Calculated properties

Calculations on La2SnS (space group R-3m) with r2SCAN+rVV10 yield a volume of the conventional unit cell (hexagonal axes, 12 atoms) of 363.4 Å³ and a volume per atom of 30.28 Å³.

With r2SCAN, we obtain for InMo$_2$O$_7$F (space group P2/c) a conventional cell volume (Z = 2) of 298.1 Å³.

Calculations on TaGe (space group F-43m) with PET-MAD-S 1.6 (machine-learned potential) yield a unit-cell volume of 196.3 Å³ and a number of formula units Z of 4.

Calculations on LiNb$_{13}$O$_{33}$ (space group C2/m) with r2SCAN+D3(BJ) yield a volume of the unit cell of 1315 Å³ and a number of formula units Z of 2.

Calculations on PbGe$_3$ (space group P$\bar{4}$m2) with LAK yield a conventional cell volume of 116.7 Å³ and a number of formula units Z of 1.

Calculations on FeAg6Cu2 (space group Fmmm) with PBEsol yield a unit cell volume of 541.0 Å³ and a number of atoms in the cell of 36.

With r2SCAN, we obtain for Sc4CoPt2Pd (space group R-3m) a conventional cell volume (hexagonal axes) of 411.5 Å³ and a number of formula units Z of 3.

With PET-OMat-S (machine-learned potential), we obtain for YTiB4 (space group P6/mmm) a volume of the unit cell of 61.05 Å³ and a number of atoms in the cell of 6.

With PBEsol, we obtain for Sc$_2$RuAlO$_6$ (space group R$\bar{3}$) a volume of the unit cell (hexagonal axes, 30 atoms) of 314.2 Å³.

With PBEsol, we obtain for MnFe$_4$Pt$_3$ (space group Pm) a volume of the conventional unit cell of 101.0 Å³, a number of formula units Z of 1 and a volume per atom of 12.62 Å³.

With PBEsol, we obtain for Y$_2$FeAu (space group P4/mmm) a unit-cell volume (Z = 1) of 81.08 Å³.

With PET-OMAD-S (machine-learned potential), we obtain for Cu$_4$In$_4$Se$_7$S (space group Imm2) a unit cell volume (32 atoms) of 756.9 Å³ and a volume per atom of 23.65 Å³.

Calculations on YScPt$_2$Sb$_2$ (space group P$\bar{4}$m2) with PET-OMAD-S (machine-learned potential) yield a cell volume of 132.5 Å³, a number of atoms in the cell of 6 and a volume per atom of 22.09 Å³.

Calculations on Zr$_2$RuPd (space group Fm$\bar{3}$m) with r2SCAN yield a volume of the conventional unit cell of 287.2 Å³ and a number of formula units Z of 4.

With r2SCAN+rVV10, we obtain for CsAgCu$_2$I$_4$ (space group I222) a conventional cell volume (Z = 2) of 598.1 Å³.

With r2SCAN, we obtain for BaLaO (space group P4/nmm) a conventional cell volume (6 atoms) of 242.1 Å³ and a volume per atom of 40.35 Å³.